{"compound": "NiIrSbO₆", "space_group": "P4₂nm, no. 102", "method": "r2SCAN+U", "vibrational entropy S_vib at T = 50 K [J/(mol K)]": 6.3, "vibrational entropy S_vib at T = 100 K [J/(mol K)]": 29.7, "vibrational entropy S_vib at T = 200 K [J/(mol K)]": 90.9, "vibrational entropy S_vib at T = 298 K [J/(mol K)]": 147.6, "vibrational entropy S_vib at T = 600 K [J/(mol K)]": 278.1, "vibrational entropy S_vib at T = 1000 K [J/(mol K)]": 386.1}
{"compound": "Zr₃Rh₄As₄", "space_group": "Pm, no. 6", "method": "DFT-r2SCAN", "E_above_hull [meV per atom]": 89, "cohesive energy of the solid [eV per atom]": 5.54, "D(E_F) [per eV per atom]": 0.64, "γ_bare [mJ/(mol K²)]": 16.5, "ρ_calc [g cm⁻³]": 8.48}
{"compound": "HP-Bi2O3", "space_group": "P31c", "method": "DFT-r2SCAN", "C_V,m at 50 K [J/(mol K)]": 34.0, "C_V,m at 100 K [J/(mol K)]": 61.5, "C_V,m at 200 K [J/(mol K)]": 93.0, "C_V,m at 298 K [J/(mol K)]": 107.0, "C_V,m at 600 K [J/(mol K)]": 119.5, "C_V,m at 1000 K [J/(mol K)]": 123.0, "measured": "Bi2O3 (monoclinic, P21/c): heat capacity 113.5 J/(mol K) (298 K)"}
{"compound": "amorphous Ni54Ti27Mo19", "method": "DFT-r2SCAN", "remark": "a learned potential made the glass", "total DOS at the Fermi level [per eV per atom]": 0.85, "γ_bare [×10⁻⁴ k_B/K per atom]": 2.4}
{"compound": "Y₂TaRuSi₂", "space_group": "P4̄m2, no. 115", "method": "DFT-r2SCAN", "E_above_hull [meV per atom]": 75, "cohesive energy of the solid [eV per atom]": 6.02, "D(E_F) [per eV per atom]": 0.55, "γ_bare [mJ/(mol K²)]": 7.80, "ρ_calc [g cm⁻³]": 7.28, "ΔE_f with SOC [eV per atom]": -0.720}
{"compound": "Yb₂SnGe₂", "space_group": "P4/mbm, no. 127", "method": "DFT-r2SCAN", "E_above_hull [meV per atom]": 0.0, "cohesive energy of the solid [eV per atom]": 3.72, "D(E_F) [per eV per atom]": 0.74, "γ_bare [mJ/(mol K²)]": 8.75, "ρ_calc [g cm⁻³]": 8.74, "ΔE_f with SOC [eV per atom]": -0.712}
{"compound": "ScMgZn", "space_group": "P6₃/mmc, no. 194", "method": "DFT-r2SCAN", "E_above_hull [meV per atom]": 7, "cohesive energy of the solid [eV per atom]": 2.67, "D(E_F) [per eV per atom]": 0.57, "γ_bare [mJ/(mol K²)]": 4.02, "ρ_calc [g cm⁻³]": 3.87}
{"compound": "FeCu₂Ga", "space_group": "P4/mmm, no. 123", "method": "PBEsol+DMFT", "Sommerfeld coefficient [mJ/(mol K²)]": 63.80}
{"compound": "MgNiSi", "space_group": "I4/mmm, no. 139", "method": "DFT-r2SCAN", "E_above_hull [meV per atom]": 48, "cohesive energy of the solid [eV per atom]": 4.06, "D(E_F) [per eV per atom]": 0.50, "γ_bare [mJ/(mol K²)]": 3.54, "ρ_calc [g cm⁻³]": 4.11}
{"compound": "FeNiPt₂", "space_group": "Pmmm, no. 47", "method": "DFT-r2SCAN", "E_above_hull [meV per atom]": 38, "cohesive energy of the solid [eV per atom]": 5.44, "D(E_F) [per eV per atom]": 0.72, "γ_bare [mJ/(mol K²)]": 6.80, "ρ_calc [g cm⁻³]": 15.48, "ΔE_f with SOC [eV per atom]": -0.253, "measured": "FeNiPt2 (ferronickelplatinum, P4/mmm): density 15.39 g/cm³ (calculated from X-ray cell)"}
{"compound": "LaMgPt", "space_group": "Pnma, no. 62", "method": "DFT-r2SCAN", "E_above_hull [meV per atom]": 0.0, "cohesive energy of the solid [eV per atom]": 4.73, "D(E_F) [per eV per atom]": 0.64, "γ_bare [mJ/(mol K²)]": 4.53, "ρ_calc [g cm⁻³]": 8.48, "ΔE_f with SOC [eV per atom]": -0.939}
{"compound": "scheelite-type KIO₄", "method": "DFT-r2SCAN", "C_V,m at 50 K [J/(mol K)]": 36.0, "C_V,m at 100 K [J/(mol K)]": 70.2, "C_V,m at 200 K [J/(mol K)]": 101.4, "C_V,m at 298 K [J/(mol K)]": 117.0, "C_V,m at 600 K [J/(mol K)]": 138.0, "C_V,m at 1000 K [J/(mol K)]": 145.2}
{"compound": "CaPtGa", "space_group": "P6̄2m, no. 189", "method": "DFT-r2SCAN", "E_above_hull [meV per atom]": 57, "cohesive energy of the solid [eV per atom]": 4.47, "D(E_F) [per eV per atom]": 0.43, "γ_bare [mJ/(mol K²)]": 3.03, "ρ_calc [g cm⁻³]": 8.57, "ΔE_f with SOC [eV per atom]": -0.903}
{"compound": "amorphous cobalt-copper-niobium-titanium-zirconium alloy (25 at.% Co, 18.8 at.% Cu, 18.8 at.% Nb, 18.8 at.% Ti and 18.8 at.% Zr)", "method": "DFT-r2SCAN", "remark": "a learned potential made the glass", "vibrational entropy at 300 K [k_B per atom]": 4.15, "zero-point energy per atom [meV per atom]": 30.0}
{"compound": "CuNi(CN)4", "space_group": "Cmcm", "method": "r2SCAN+rVV10", "C_V,m at 50 K [J/(mol K)]": 39, "C_V,m at 100 K [J/(mol K)]": 81, "C_V,m at 200 K [J/(mol K)]": 144, "C_V,m at 298 K [J/(mol K)]": 175, "C_V,m at 600 K [J/(mol K)]": 209, "C_V,m at 1000 K [J/(mol K)]": 227}
{"compound": "ReAl₆", "space_group": "Cmcm, no. 63", "method": "DFT-r2SCAN", "E_above_hull [meV per atom]": 15, "cohesive energy of the solid [eV per atom]": 4.37, "D(E_F) [per eV per atom]": 0.20, "γ_bare [mJ/(mol K²)]": 3.29, "ρ_calc [g cm⁻³]": 5.15, "ΔE_f with SOC [eV per atom]": -0.200, "measured": "density 5.1 g/cm³ (X-ray)"}